Computed values

Formula, Symmetry, System, Theory, Remark, Result, experiment
Ta2O5, "Cmcm, no. 63", -, r2SCAN meta-GGA, -, r2SCAN gap without the coupling 3.64 eV, Ta2O5 (phase not stated): band gap 4.0 eV (approximate)
MnNi5Ge, "P4/mmm, no. 123", -, r2SCAN meta-GGA, -, formation energy -0.1 eV per atom, -
Sc4Ni2C5, "Pmm2, no. 25", -, r2SCAN meta-GGA, -, formation energy -0.5 eV per atom, -
FePd2Te2, "Ibam, no. 72", -, r²SCAN with spin–orbit coupling, -, spin magnetisation 0.31 T, -
monoclinic HfO2, -, defect pair of a Sr substitutional on Hf and a N substitutional on O, r2SCAN meta-GGA, N_O–Sr_Hf(0) has rearranged away from the named sites; the host may rearrange around N_O–Sr_Hf(0), binding energy (positive if they attract) (N_O(+2) + Sr_Hf(-2) → N_O–Sr_Hf(0)) 1.61 eV, -
I4/mmm Y2BiO2(001)/F-43m SiGe(110) interface, -, -, r²SCAN+rVV10, -, shortest distance across 2.82 Å; interface dipole -1.06 eV, -
Cd2Si, "Fm-3m, no. 225", -, vdW-DF-C09, without LO-TO splitting, highest zone-center phonon frequency 213 cm⁻¹, -
Ni3PdAl4, P4/mmm, -, r2SCAN meta-GGA, -, field gradient Vzz (Pd) 0.61 ×10²¹ V/m²; field gradient's asymmetry (Pd) 0.00; quadrupole coupling size (Pd) 9.69 MHz; highest NQR line (Pd) 2.91 MHz; field gradient Vzz (Al) -0.02 ×10²¹ V/m², -